Calculated properties

Crystal	Symmetry	Method	Remark	Result
Mg₄Cd₁₀SnTe₁₆	Cm	r²SCAN+rVV10	-	unit cell volume 2135 Å³; number of atoms in the cell 62
Ba₂MnVO₆	I4/mmm	r²SCAN+U	-	unit cell volume 252.6 Å³; number of atoms in the cell 20
alpha-YSF	P4/nmm	DFT (r2SCAN)	-	unit cell volume 97.38 Å³; number of atoms in the cell 6
LaMnNi₂	P4̄m2	DFT (r2SCAN)	-	unit cell volume (Z = 20) 1425 Å³
BaHfAs₂O₈	P3̄	MACE-MPA-0+D3(BJ) (machine-learned potential)	-	unit cell volume (12 atoms) 186.5 Å³
LiSi₂N₃	Cmc2₁	hybrid DFT (HSE06)	-	unit cell volume 231.6 Å³; number of formula units Z 4; volume per atom 9.650 Å³
Pd3Pb	Pm-3m	vdW-DF2	-	unit cell volume 78.32 Å³; number of formula units Z 1
PbMgCd4O2(OH)6F4	Pm	r²SCAN+rVV10	-	unit cell volume (Z = 1) 258.5 Å³
CuPtF₆	P1̄	DFT-PBE	-	unit cell volume (8 atoms) 105.7 Å³
V3S2	I4/mmm	DFT (LDA)	-	unit cell volume (10 atoms) 137.2 Å³; volume per atom 13.72 Å³
CuFeS₂	I4̄2d	PET-OMat-S (machine-learned potential)	not the ground state	unit cell volume (16 atoms) 279.8 Å³; volume per atom 17.49 Å³
Mo₂SeTe₃	P3m1	DFT (LDA)	-	unit cell volume 137.8 Å³; number of formula units Z 1
Lu₅CdSc₅SiO₁₈	Pc	DFT (r2SCAN)	-	unit cell volume (Z = 2) 753.6 Å³
Nb₃Mo₂Cu	P4/mmm	r²SCAN+SOC	-	unit cell volume (Z = 1) 96.90 Å³
C₂₈H₄₀N₄O₄	P1̄	r²SCAN+rVV10	-	unit cell volume 640.7 Å³; number of formula units Z 1
Al₃GaP₂AsSb	Pmm2	PBEsol+D3(BJ)-ATM+SOC	-	unit cell volume 179.0 Å³; number of atoms in the cell 8